We ran r²SCAN+rVV10 on the (0001) surface of SrGa2As2O7 [R32] (atoms: as cut) and found that its VBM depth below vacuum (semi-local functional) is 2.17 eV and its surface electron affinity (semilocal DFT) is -2.30 eV.

When LaBi<sub>2</sub>O<sub>4</sub>I [P4/mmm] (at T = 300 K) is calculated with r²SCAN, the cutoff frequency for 50% of the phonon heat transport in 100 nm grains is 70 cm^-1 and the cutoff frequency for 90% of the phonon heat transport in 100 nm grains is 281 cm^-1.

When Mn<sub>2</sub>FeCr<sub>3</sub>O<sub>8</sub> [R-3m] is calculated with HSE06, the calculated band gap E<sub>g</sub> is 3.0 eV.

We ran r²SCAN on HfTaO<sub>3</sub>N [P2<sub>1</sub>] and found that its ⟨V<sub>Bader</sub>⟩(Hf) is 9.8 Å3, its ⟨V<sub>Bader</sub>⟩(Ta) is 9.3 Å3, its ⟨V<sub>Bader</sub>⟩(O) is 11.7 Å3 and its ⟨V<sub>Bader</sub>⟩(N) is 12.6 Å3.

We ran r²SCAN+rVV10 with HSE06 band edges on SrIn<sub>2</sub>P<sub>2</sub>(0001) (P6<sub>3</sub>/mmc) with a magnesium iodide (0001) (P-3m1) overlayer and found that its valence band lineup (film measured from the substrate) is -2.56 eV and its conduction band lineup (film measured from the substrate) is 0.578 eV.

When Zr3Cu4Si4 [Immm] is calculated with r²SCAN, the compression modulus is 157 GPa.

We ran r²SCAN on Ni<sub>2</sub>PdPtSi<sub>2</sub> [P4mm] (superlattice with a 1 + 1 repeat) and found that its reflectance (589 nm) is 50.73 %, its n(589 nm) is 3.214, its extinction coefficient at 589 nm is 2.887, its n(193 nm) is 1.872 and its extinction coefficient at 193 nm is 1.875.

When Ti4C [R-3m] is calculated with r²SCAN, the L* is 73, the a* (CIELAB colour) is 1, the CIELAB b* is 0.00 and the CIELAB chroma C* is 1.

We ran r²SCAN on MnPt<sub>3</sub>Sb<sub>8</sub> [R-3] and found that its formation enthalpy is -0.4 eV per atom.

We ran r²SCAN with HSE06 band edges on V<sub>Cd</sub> in K<sub>3</sub>Cd<sub>2</sub>SbO<sub>6</sub> [C2/m] and found that its free-to-bound emission linewidth at 300 K (electron capture in charge state -1) is 0.59 eV.

We ran r²SCAN+rVV10 on RbNbS<sub>3</sub> [Cmc2<sub>1</sub>] and found that its hole eff. mass (a direction) is 1.1 mₑ, its b-axis hole effective mass is 1.3 mₑ and its hole effective mass along the c axis is 3.9 mₑ.

When C<sub>14</sub>H<sub>24</sub>AuKN<sub>2</sub>O<sub>6</sub>S<sub>2</sub> [P-1] is calculated with r²SCAN+rVV10, the C<sub>44</sub> is 7.3 GPa, the C<sub>55</sub> is 5.3 GPa, the C<sub>66</sub> is 3.9 GPa, the C<sub>14</sub> is 0.4 GPa, the C<sub>15</sub> is 2.2 GPa and the C<sub>16</sub> is 1.4 GPa.